Within r²SCAN+rVV10, Y₂NpO₆ in Immm is found to have a free path beyond which half of the heat is carried at 300 K by the Boltzmann equation in r2SCAN of 39.1 nm and a share of the heat-carrying phonons' scattering that is by four-phonon collisions at 300 K by the Boltzmann equation in r2SCAN of 3.3 %.

Bi₂(SeO₃)₃ in P2₁/c was studied in DFT-r2SCAN, where its free path beyond which half of the heat is carried at 300 K by the Boltzmann equation in r2SCAN equals 17.4 nm and its share of the heat-carrying phonons' scattering that is by four-phonon collisions at 300 K by the Boltzmann equation in r2SCAN equals 13.3 %.